[r2SCAN meta-GGA] Hf2Si/Si(110) Schottky contact, with Y segregated at the interface: interface energy per unit area = 0.53 J/m2
[r2SCAN meta-GGA] Nb/GaAs(100) Schottky contact: interface energy per unit area = 0.26 J/m2
[r2SCAN meta-GGA] RhAs/GaN(10-10) Schottky contact: interface energy per unit area = 1.74 J/m2
[r2SCAN meta-GGA] Er5Si3 on Si(001), with segregated Ba: interface energy per unit area = 0.46 J/m2
[r2SCAN meta-GGA] CoSi/InAlAs2(001) Schottky contact: interface energy per unit area = 1.93 J/m2
[r2SCAN meta-GGA] CoSi2/Si(100) Schottky contact, with C segregated at the interface: interface energy per unit area = 1.34 J/m2
[r2SCAN meta-GGA] RhGe/AlSb(001) Schottky contact: interface energy per unit area = 0.26 J/m2
[r2SCAN meta-GGA] HfNi2Ga/6H-SiC(000-1) Schottky contact: interface energy per unit area = 1.41 J/m2
[r2SCAN meta-GGA] PdGa5 on AlGaN2(0001): interface energy per unit area = 1.06 J/m2
[r2SCAN meta-GGA] Sr5Si3 on Si(001), with segregated As: interface energy per unit area = -0.17 J/m2
[r2SCAN meta-GGA] YSi on Si(111), with segregated Sn: interface energy per unit area = 0.83 J/m2
[r2SCAN meta-GGA] ZrSi2/c-BN(110) Schottky contact: interface energy per unit area = 2.61 J/m2
[r2SCAN meta-GGA] Sc5Pb3/6H-SiC(0001) Schottky contact: interface energy per unit area = 1.14 J/m2
[r2SCAN meta-GGA] PtBi2/6H-SiC(0001) Schottky contact: interface energy per unit area = 1.34 J/m2
[r2SCAN meta-GGA] MoNi3/6H-SiC(0001) Schottky contact: interface energy per unit area = 1.55 J/m2
[r2SCAN meta-GGA] Gd3Si5/Ge(111) Schottky contact: interface energy per unit area = -0.42 J/m2
[r2SCAN meta-GGA] LaSi on GaAs(110): interface energy per unit area = -0.97 J/m2